Computed values

compound & space group & case & method & remark & result \\
\hline
Ba$_3$In$_2$O$_6$ & I4/mmm & -1% [110] uniaxial strain & r2SCAN meta-GGA & - & strain energy 0.908 meV/atom; tension-positive uniaxial stress -1.682 GPa \\
In$_2$Se$_3$Y$_7$ & C2/m & (001) biaxial strain, ε = +1.5% & GGA-PBEsol & - & strain energy 2.909 meV/atom; mean biaxial stress (tension positive) 1.178 GPa \\
Fe$_2$Si & P$\bar{3}$m1 & (0001) biaxial strain, ε = +1% & DFT-LDA & - & strain energy 3.509 meV/atom; mean biaxial stress (tension positive) 5.541 GPa \\
AuTiZr$_2$ & P4/mmm & +1.6% (100) biaxial strain, out-of-plane dimension fixed & PET-OMat-S (machine-learned potential) & - & strain energy 7.718 meV/atom; mean biaxial stress (tension positive) 3.727 GPa \\
Be$_2$S$_4$SeZn$_3$ & I$\bar{4}$m2 & +1.2% [100]/[001] shear strain & GGA-PBEsol & - & strain energy 0.441 meV/atom; shear stress 0.666 GPa \\
HfMoS$_8$Sn$_2$ & C2/m & (010) biaxial strain, ε = -0.75% & PET-OMat-S (machine-learned potential) & - & strain energy 0.618 meV/atom; mean biaxial stress (tension positive) -0.571 GPa \\
CuLa$_3$Se$_7$Sn & P6$_3$ & (0001) biaxial strain, ε = +2% & r2SCAN meta-GGA & - & strain energy 4.945 meV/atom; mean biaxial stress (tension positive) 1.528 GPa \\
CdPb$_6$S$_7$ & I4/mmm & (001) biaxial strain, ε = +1% & r2SCAN meta-GGA & - & strain energy 1.981 meV/atom; mean biaxial stress (tension positive) 1.282 GPa \\
Cu3N & Pm-3m & +0.8% biaxial strain in the (110) plane & PBEsol+U & - & strain energy 0.858 meV/atom; mean biaxial stress (tension positive) 1.236 GPa \\
AlAs$_4$In$_4$P & R3m & ε = -3% along [11$\bar{2}$0], all other strain components zero & PET-OMat-S (machine-learned potential) & - & strain energy 7.709 meV/atom; tension-positive uniaxial stress -3.043 GPa \\
Be$_3$SeTe$_3$Zn & Pm & +2% (100) biaxial strain, out-of-plane dimension fixed & PET-OMAD-S (machine-learned potential) & - & strain energy 7.672 meV/atom; mean biaxial stress (tension positive) 2.670 GPa \\
CsK4CuO2Se & P4/mmm & -0.75% uniaxial strain along [001] & GGA-PBEsol & - & strain energy 0.282 meV/atom; tension-positive uniaxial stress -0.430 GPa \\
CsKIn2O2 & Cm & +1.2% shear strain between [001] and [010] & r2SCAN meta-GGA & - & strain energy 0.203 meV/atom; shear stress 0.209 GPa \\
L10 FePt & - & +2% [100] uniaxial strain & PET-OMat-S (machine-learned potential) & - & strain energy 3.934 meV/atom; tension-positive uniaxial stress 4.376 GPa \\
GeO$_4$Zr & I4$_1$/a & (100) biaxial strain, ε = +0.8% & rigid-ion Morse (force field) & - & strain energy 1.835 meV/atom; mean biaxial stress (tension positive) 3.410 GPa \\
BaMgIn3 & I-4m2 & -0.75% uniaxial strain along [100] & SevenNet-0 (machine-learned potential) & - & strain energy 0.159 meV/atom; tension-positive uniaxial stress -0.221 GPa \\
CuHfLiS$_4$Zn & P222 & -1% [010] uniaxial strain & GGA-PBEsol & - & strain energy 0.219 meV/atom; tension-positive uniaxial stress -0.320 GPa \\
Hg$_2$Te$_5$Zn$_3$ & I$\bar{4}$m2 & (001) biaxial strain, ε = -1.5% & GGA-PBEsol & - & strain energy 2.554 meV/atom; mean biaxial stress (tension positive) -0.811 GPa \\
B20 CrGe & P2$_1$3 & (001) biaxial strain, ε = -3% & rSCAN & doubtful & strain energy 24.56 meV/atom; mean biaxial stress (tension positive) -10.02 GPa \\
PbTe & P6$_3$/mmc & +2.4% (11$\bar{2}$0) biaxial strain, out-of-plane dimension fixed & TM & - & strain energy 11.65 meV/atom; mean biaxial stress (tension positive) 2.180 GPa \\
Mg$_2$O$_4$Si & Fd$\bar{3}$m & +3% [111] uniaxial strain & GGA-PBEsol & - & strain energy 7.845 meV/atom; tension-positive uniaxial stress 9.236 GPa \\
HfS$_2$Se$_4$Zr$_2$ & P3m1 & +1.5% (0001) biaxial strain, out-of-plane dimension fixed & rev-vdW-DF2 & - & strain energy 5.003 meV/atom; mean biaxial stress (tension positive) 2.145 GPa \\
AlGaZn$_2$ & C2/m & (001) biaxial strain, ε = +1.2% & PET-MAD-S 1.6 (machine-learned potential) & - & strain energy 0.809 meV/atom; mean biaxial stress (tension positive) 0.769 GPa \\
C$_5$H$_{13}$N$_3$O$_3$ & P$\bar{1}$ & (001) biaxial strain, ε = +2% & r2SCAN+rVV10 & - & strain energy 0.867 meV/atom; mean biaxial stress (tension positive) 0.809 GPa \\
Ag12CuIn3 & P4/mmm & -2.4% uniaxial strain along [110] & GGA-PBEsol & doubtful & strain energy 3.882 meV/atom \\
MgMoN2 & P63/mmc & -1.5% biaxial strain in the (10-10) plane & AM05 & - & strain energy 7.936 meV/atom; mean biaxial stress (tension positive) -9.053 GPa \\
A-La$_2$O$_3$ & - & (10$\bar{1}$0) biaxial strain, ε = +1.6% & PET-OMat-S (machine-learned potential) & - & strain energy 2.397 meV/atom; mean biaxial stress (tension positive) 1.422 GPa \\
monoclinic O$_4$WZn & - & +2.4% [001] uniaxial strain & r2SCAN meta-GGA & - & strain energy 4.091 meV/atom; tension-positive uniaxial stress 5.004 GPa \\
F$_6$Li$_2$MoNa & R$\bar{3}$ & -3% [0001] uniaxial strain & MACE-MPA-0 (machine-learned potential) & - & strain energy 2.838 meV/atom; tension-positive uniaxial stress -2.136 GPa \\
YRu4Si6 & I-42m & -4.5% uniaxial strain along [110], other dimensions held & MACE-MPA-0 (machine-learned potential) & - & strain energy 22.78 meV/atom; tension-positive uniaxial stress -10.11 GPa \\
Hf$_2$Se$_3$TaTe$_3$ & P3m1 & (0001) biaxial strain, ε = -4.5% & rVV10 & - & strain energy 39.69 meV/atom; mean biaxial stress (tension positive) -5.368 GPa \\
N$_2$ScY & C2 & (010) biaxial strain, ε = +2% & MACE-MPA-0+D3(BJ) (machine-learned potential) & - & strain energy 13.92 meV/atom; mean biaxial stress (tension positive) 8.309 GPa \\